Crystal	Space group	System	Method	Remark	Result
potassium calcium cerium bromide (KCa₂CeBr₈)	P2/m	-	r2SCAN+U	-	saturation magnetization 0.027 T
chromium silicide (Cr₃Si)	Fm3̄m	+1.6% [001] uniaxial strain, lateral dimensions fixed	DFT (PBEsol)	-	density of states N(E) averaged over approximately EF ± 0.2 eV 0.851 states/eV per atom; Fermi velocity averaged over the Fermi surface 2.864 10⁵ m/s; DOS spin polarization near EF -3.40 %; largest atomic spin magnetic moment 0.727 μB; E_strained − E_unstrained 2.637 meV per atom; σ_uniaxial (tensile > 0) 4.792 GPa
BaPdP₂O₇	Pnma	-	r2SCAN meta-GGA	-	avg. Bader charge (Ba) 1.74 e; avg. Bader charge (Pd) 0.95 e; avg. Bader charge (P) 3.86 e; avg. Bader charge (O) -1.49 e
magnesium zinc oxide (Mg₂ZnO₃)	P3̄m1	-	r2SCAN meta-GGA	-	conduction-band density-of-states effective mass 0.34 m₀; effective conduction band density of states (300 K) 5e+18 cm⁻³; energy separation to the next conduction band 3.25 eV; mh* 2.7 m₀; m*_DOS,h 4.5 m₀; Nv at room temperature 2.4e+20 cm⁻³
francium lithium chromium fluoride (Fr₂LiCr₃F₁₂)	R3̄m	-	r2SCAN+U	-	electric field gradient Vzz at Cr -6.92 ×10²¹ V/m²; Cr quadrupolar asymmetry parameter ηQ 0.09; unsigned quadrupole coupling constant (QCC) of Cr 25.1 MHz; position of the highest-frequency peak in the chromium NQR spectrum 12.6 MHz
Ti₄Ni₂Zn₅ intermetallic	P2/m	-	r2SCAN meta-GGA	-	avg. Bader charge (Ti) 1.17 e; avg. Bader charge (Ni) -1.02 e; avg. Bader charge (Zn) -0.53 e
calcium titanium selenide (CaTiSe₃)	Pm3̄m	-	HSE06 hybrid DFT	-	density of states N(E) averaged over approximately EF ± 0.2 eV 0.172 states/eV per atom
FePt5Bi	P4/mmm	-	r2SCAN meta-GGA	-	Fe–Pt nearest-neighbor distance 2.73 Å; first-neighbor distance r(Pt–Pt) 2.73 Å; Pt–Bi nearest-neighbor distance 2.84 Å
LaYBC₂(100) slab	I4mm	film 9.4 angstroms in thickness	r2SCAN+SOC	-	density of states N(E) averaged over approximately EF ± 0.2 eV 0.469 states/eV per atom
TlCuSbBr₆	C2	-	r2SCAN+U+rVV10	-	abs(m_spin) on Cu (SOC) 0.46 μB
C₅H₉Br₄FeN₂	P2₁	-	r2SCAN+rVV10	-	calculated smallest direct gap 1.97 eV
ZrRh	Cmcm	-	r2SCAN meta-GGA	-	electric field gradient Vzz at Zr 3.82 ×10²¹ V/m²; Zr quadrupolar asymmetry parameter ηQ 0.72; unsigned quadrupole coupling constant (QCC) of Zr 16.3 MHz; position of the highest-frequency peak in the zirconium NQR spectrum 4.51 MHz; electric field gradient Vzz at Rh -2.71 ×10²¹ V/m²; Rh quadrupolar asymmetry parameter ηQ 0.55
titanium nickel palladium arsenide (Ti₃Ni₃PdAs₄)	Pm	-	r2SCAN meta-GGA	-	C44 68.2 GPa; C55 57.9 GPa; C66 76.5 GPa; C15 0.0 GPa; C25 2.1 GPa; C35 3.6 GPa
zinc oxide (ZnO)	-	oxygen divacancy (V_O–V_O)	PBE0	v_O–v_O(+4) may not be converged	(4+/2+) CTL above the VBM 1.10 eV
Sr₃Ir₂In₃ intermetallic	C2/m	Ir-193 Moessbauer spectrometry	r2SCAN meta-GGA	-	Ir isomer shift relative to Ir metal 0.96 mm/s
MgBeSi2As4	I-4	electrons	HSE06 + SOC	-	thermopower at 900 K for a doping level of 1e+18 cm⁻³ -624 μV K⁻¹; thermopower at 900 K for a doping level of 1e+19 cm⁻³ -428 μV K⁻¹; thermopower at 900 K for a doping level of 1e+20 cm⁻³ -250 μV K⁻¹; thermopower at 900 K for a doping level of 1e+21 cm⁻³ -117 μV K⁻¹
niobium sulfide (NbS₂)	P6̄m2	pressurized to 2 GPa	r2SCAN+D3(BJ)	-	relative change in volume ΔV/V0 -4.416 %
Ag₂CdSnSeS₃(001) slab	Cm	-	r2SCAN meta-GGA	may be polar	γ_surf 0.9 J m-2
BaIr₂Zn₃ intermetallic	Cmcm	-	r2SCAN meta-GGA	-	C11 119 GPa; C12 65.1 GPa; C13 60.2 GPa; C22 152 GPa; C23 104 GPa; C33 155 GPa
In₂Al₃P₄As	Imm2	-	r2SCAN+D3(BJ)	-	atomic volume 23 Å^3/atom
indium aluminum tungsten oxide (InAlWO₆)	P3̄1c	-	MACE-MPA-0 (machine-learned potential)	-	softest optical mode frequency at q = 0 (negative if unstable) 90.98 cm-1
BaCrF4	C2/m	-	r2SCAN+U	-	local magnetic moment on Cr 3.03 μB
Ba₂SrIn₂ intermetallic	C2/m	-	r2SCAN meta-GGA	-	C11 32.2 GPa; C12 12.2 GPa; C13 14.8 GPa; C22 42.7 GPa; C23 9.7 GPa; C33 41.9 GPa
cubic InAs(111)A deposited on rhombohedral Sb₂TeSe₂(0001)	-	-	r2SCAN+rVV10	-	work of separation per unit area 0.41 J m-2; minimum atom–atom distance between film and substrate 3.22 Å